Zr2Al5Ge [Cmmm] / DFT-r2SCAN / volume of the unit cell: 277.4 Å³ / number of atoms in the cell: 16
monoclinic BePb$_{3}$O$_{4}$ [P2$_{1}$, No. 4] / DFT-HSE06 / volume of the unit cell (16 atoms): 285.9 Å³
ZnBe(SeCN)4 [I-4] / DFT-r2SCAN / unit-cell volume: 570.9 Å³ / number of formula units Z: 2
euclase (BeAlSiO$_{5}$H) / vdW-DF3-opt2 / unit-cell volume (36 atoms): 315.4 Å³
tetragonal InCuV [P4/nmm, No. 129] / DFT-PBEsol / unit cell volume: 90.24 Å³ / number of atoms in the cell: 6
trigonal GaBaSb [P3m1, No. 156] / SevenNet-0+D3(BJ) (machine-learned potential) (remark: doubtful: it relaxed to a cell whose proportions differ from the given one's by over 8%) / cell volume: 94.59 Å³ / number of formula units Z: 1 / volume per atom: 31.53 Å³
K2HgBr3Cl [Cm] / r²SCAN+SOC / unit cell volume: 461.4 Å³ / number of atoms in the cell: 14 / volume per atom: 32.95 Å³
monoclinic In$_{5}$AgTe$_{8}$ [C2, No. 5] / DFT-PBEsol / conventional cell volume: 956.3 Å³ / number of formula units Z: 2
collapsed tetragonal Fe$_{2}$CaAs$_{2}$ [I4/mmm, No. 139] / PET-OMat-S (machine-learned potential) / unit cell volume: 165.5 Å³ / number of atoms in the cell: 10
orthorhombic TaScPb$_{2}$O$_{6}$ [Amm2, No. 38] / DFT-PBE / cell volume (20 atoms): 284.8 Å³
orthorhombic TaTiGe$_{2}$ [Pmm2, No. 25] / DFT-PBEsol / conventional cell volume (Z = 1): 64.31 Å³
trigonal Hg$_{2}$CdSeTe$_{2}$ [P3m1, No. 156] / DFT-PBE / unit cell volume: 206.6 Å³ / number of formula units Z: 1 / volume per atom: 34.43 Å³